DFT results

When C10H7As3 (P-1) is calculated with HSE06+D3, the unit cell volume (40 atoms) is 552.9 Å³.
We ran MS1 on RbKLi2Se2 (P4mm) and found that its volume of the conventional unit cell is 155.7 Å³ and its number of formula units Z is 1.